DFT results

- palladium nickel antimonide Pd2NiSb6 (No. 162), (10-10) surface, d_slab = 22.9 Å: r²SCAN specific surface energy 0.72 J/m²
- potassium copper hafnium selenide KCuHfSe3 (No. 63), (010) surface: r²SCAN specific surface energy 0.30 J/m²